Calculated properties

When Al4 La1 Sc1 [C2/m] is calculated with DFT-PBEsol, the electronic DOS in a window of about ±0.4 eV centered on the Fermi energy is 0.599 states/eV per atom.
When ordered Hf0.6Ti0.4Se1.8Te0.2 [P3m1] (-1.5% uniaxial strain along [11-20]) is calculated with rev-vdW-DF2 (remark: doubtful: the average over energy may be far from the value at the Fermi level itself, and can even change the other way), the electronic DOS in a window of about ±0.4 eV centered on the Fermi energy is 0.271 states/eV per atom.
We ran hybrid DFT (HSE06) on the point defect Ta_Zr (14-fold site) in Pt5 Zr3 [P4/mmm] (1 in 12) and found that its electronic DOS in a window of about ±0.4 eV centered on the Fermi energy is 0.353 states/eV per atom.
We ran DFT (r2SCAN) on Hf substituting for Sc in ScZnGaAl [Pmmm] (1 in 8) and found that its electronic DOS in a window of about ±0.4 eV centered on the Fermi energy is 0.284 states/eV per atom.
When Sc3SiTe2 [C2/m] is calculated with DFT (r2SCAN), the electronic DOS in a window of about ±0.4 eV centered on the Fermi energy is 0.405 states/eV per atom and the maximum zone-centre phonon frequency ω_max of the modelled cell is 348.9 cm-1.
We ran MS-B86bl on C2 N5 Ti7 [R-3m] and found that its electronic DOS in a window of about ±0.4 eV centered on the Fermi energy is 0.351 states/eV per atom.
When Cu1 Pt2 Ti3 [P4/mmm] is calculated with BLYP, the electronic DOS in a window of about ±0.4 eV centered on the Fermi energy is 1.157 states/eV per atom.
When Ga1 Hf1 Pt1 [P-62c] is calculated with hybrid DFT (HSE06), the electronic DOS in a window of about ±0.4 eV centered on the Fermi energy is 0.210 states/eV per atom.
When the neutral point defect Al_Ni in Al1 Cu5 Ni2 [Pbam] (32-atom cell) is calculated with DFT (r2SCAN), the electronic DOS in a window of about ±0.4 eV centered on the Fermi energy is 0.359 states/eV per atom.
When the point defect Ti_Sn in delta-AuSn [P63/mmc] (6.25% Ti) is calculated with DFT (r2SCAN), the electronic DOS in a window of about ±0.4 eV centered on the Fermi energy is 0.383 states/eV per atom, the spin polarization near the Fermi level is 13.31 %, the net spin magnetization integrated over the cell is 1.642 Bohr magnetons and the largest on-site spin moment is 1.191 Bohr magnetons.
When Rh2 Ru1 Sc3 [P-3m1] is calculated with DFT-PBEsol, the electronic DOS in a window of about ±0.4 eV centered on the Fermi energy is 0.378 states/eV per atom, the ScRh–ScRu mixing energy (Pm-3m endmembers as reference) is -33.42 meV atom⁻¹, the GH is 69.63 GPa, the Hill Young's modulus EH is 181.9 GPa, the maximum zone-centre phonon frequency ω_max of the modelled cell is 260.5 cm-1 and the Poisson's ratio νH in the Hill approximation is 0.306.
When Ir2 Mo1 Ta1 [P4/mmm] is calculated with DFT-PBEsol, the electronic DOS in a window of about ±0.4 eV centered on the Fermi energy is 0.767 states/eV per atom.
We ran DFT (LDA) on the point defect Cu_Si in 1T-silicon ditelluride [P-3m1] (1 in 9) and found that its electronic DOS in a window of about ±0.4 eV centered on the Fermi energy is 0.431 states/eV per atom.
We ran DFT (LDA) on Zr8Pt2AgAu [I4/mmm] (-0.8% biaxial strain in the (100) plane) and found that its electronic DOS in a window of about ±0.4 eV centered on the Fermi energy is 0.669 states/eV per atom.
We ran HSE06+D3(BJ) on Mo1 Nb1 Re1 Se8 W1 [Pmm2] and found that its electronic DOS in a window of about ±0.4 eV centered on the Fermi energy is 0.275 states/eV per atom.
We ran MS-B86bl on YCu4 [I4/mmm] and found that its electronic DOS in a window of about ±0.4 eV centered on the Fermi energy is 0.437 states/eV per atom.
When Ca1 Ir2 Nb2 [I4/mmm] is calculated with r2SCAN+D3(BJ)-ATM+SOC, the electronic DOS in a window of about ±0.4 eV centered on the Fermi energy is 0.493 states/eV per atom.
We ran vdW-DF-cx on Te6 Ti1 Zr2 [R-3] and found that its electronic DOS in a window of about ±0.4 eV centered on the Fermi energy is 0.468 states/eV per atom.
We ran DFT (LDA) on the neutral point defect V_C (next to 3 Mo and 3 W) in ordered W0.75Mo0.25C [P-6m2] (32-atom cell) and found that its electronic DOS in a window of about ±0.4 eV centered on the Fermi energy is 0.263 states/eV per atom.
When ordered PtS0.4Se0.8Te0.8 [P3m1] is calculated with HSE06+D3(BJ), the electronic DOS in a window of about ±0.4 eV centered on the Fermi energy is 0.234 states/eV per atom.
We ran PBEsol+SOC on Ag2 Au1 Ni1 [Cmmm] and found that its electronic DOS in a window of about ±0.4 eV centered on the Fermi energy is 0.966 states/eV per atom.
When Ir substituting for Co in V6RhCo [Pm-3] (1 in 4) is calculated with HLE17, the electronic DOS in a window of about ±0.4 eV centered on the Fermi energy is 1.244 states/eV per atom.
When the point defect Fe_Ni in Al4 Cu1 Ni1 Ru2 [Cm] (1 in 4) is calculated with DFT (r2SCAN), the electronic DOS in a window of about ±0.4 eV centered on the Fermi energy is 0.362 states/eV per atom.
We ran DFT (LDA) on ordered Mg0.5Cd0.5Zn2Rh4Sn [I4/mmm] and found that its electronic DOS in a window of about ±0.4 eV centered on the Fermi energy is 0.376 states/eV per atom.